DFT results

LiHgUCl6 [#149] by r2SCAN+rVV10 => minimum U–Cl interatomic distance 2.53 Å, minimum Li–Cl interatomic distance 2.56 Å, minimum Hg–Cl interatomic distance 3.48 Å
CsGdTeS [#187] by r2SCAN+rVV10 => minimum Gd–S interatomic distance 2.83 Å, minimum Gd–Te interatomic distance 3.09 Å, minimum Cs–S interatomic distance 3.52 Å, minimum Cs–Te interatomic distance 3.72 Å
Cs2K2HgSb2 [#166] by r2SCAN+rVV10 => minimum Hg–Sb interatomic distance 2.65 Å, minimum K–Sb interatomic distance 3.70 Å, minimum Cs–Sb interatomic distance 3.82 Å
Ca2Bi [#129] by r2SCAN+rVV10 => minimum Ca–Bi interatomic distance 3.23 Å
Sr2Au2Pb [#65] by r2SCAN => smallest gold–gold separation d_min 2.81 Å, minimum Au–Pb interatomic distance 3.10 Å, minimum Sr–Au interatomic distance 3.22 Å
KUI2Br8 [#2] by r2SCAN+rVV10 => minimum I–Br interatomic distance 2.57 Å, minimum U–Br interatomic distance 2.67 Å, minimum K–Br interatomic distance 3.26 Å
Cu3InTiSe4 [P21/m] by r2SCAN => minimum Ti–Se interatomic distance 2.35 Å, minimum Cu–Se interatomic distance 2.42 Å, minimum In–Se interatomic distance 3.07 Å
Zr2Ni2Sn [#65] by r2SCAN => smallest nickel–nickel separation d_min 2.45 Å, minimum Ni–Sn interatomic distance 2.58 Å, minimum Zr–Ni interatomic distance 2.70 Å
SrNi4P3 [#123] by r2SCAN => minimum Ni–P interatomic distance 2.22 Å, minimum Sr–P interatomic distance 3.20 Å
Ba5RhIn [#15] by r2SCAN => minimum Ba–Rh interatomic distance 2.98 Å, minimum Ba–In interatomic distance 3.59 Å
HfNb4In [#65] by r2SCAN => smallest niobium–niobium separation d_min 2.73 Å, minimum Hf–Nb interatomic distance 2.99 Å, minimum Nb–In interatomic distance 3.03 Å
RuSi2 [#64] by r2SCAN => minimum Ru–Si interatomic distance 2.44 Å
SbF5 [C2/c] by r2SCAN+rVV10 => minimum Sb–F interatomic distance 1.85 Å
Bi2CuF11 [#2] by r2SCAN => minimum Cu–F interatomic distance 1.87 Å, minimum Bi–F interatomic distance 2.00 Å
C3H7ClOSn [#14] by r2SCAN+rVV10 => minimum H–C interatomic distance 1.09 Å, minimum C–O interatomic distance 1.44 Å, minimum Sn–O interatomic distance 2.13 Å, minimum Sn–Cl interatomic distance 2.56 Å
Sr3Lu2O5Br2 [#139] by r2SCAN => minimum Lu–O interatomic distance 2.07 Å, minimum Sr–O interatomic distance 2.60 Å, minimum Lu–Br interatomic distance 3.05 Å